SrTi$_{2}$O$_{5}$ (#5) | r2SCAN (remark: signs depend on the cell's orientation) | electrooptic constant r$_{22}$: 16.1 pm/V | electrooptic constant r$_{43}$: 11.7 pm/V | electrooptic constant r$_{32}$: 3.83 pm/V | electrooptic constant r$_{12}$: 3.51 pm/V | electrooptic constant r$_{63}$: 3.37 pm/V | electrooptic constant r$_{61}$: 1.94 pm/V
ordered CoGe$_{0.0625}$Si$_{0.9375}$ (#225) | r2SCAN | volume: 10.6 Å^3/atom
MgNiGe$_{2}$O$_{6}$ (#15) | r2SCAN+U | c$_{V}$(298 K): 0.559 J/(g K)
ordered KTe$_{0.5}$Se$_{1.5}$ (#9) | PBEsol | min. optical phonon freq. at Γ (imag. as negative): 43.55 cm-1 | mean high-frequency relative permittivity: 5.396 | n$_{avg}$ (long-wavelength limit, mean over directions): 2.323